First-principles data

## InGaAlBSb4 in P222
B1WC results
unit cell volume: 213.6 Å³
number of formula units Z: 1

## KBa2ReN4 in P21
DFT (r2SCAN) results
unit cell volume (16 atoms): 319.5 Å³

## GaAl3Sb4 in P-43m
DFT-PBEsol results
unit cell volume: 233.3 Å³
number of formula units Z: 1

## spinel CdGa2O4 in Fd-3m
DFT (r2SCAN) results
unit cell volume: 639.0 Å³
number of formula units Z: 8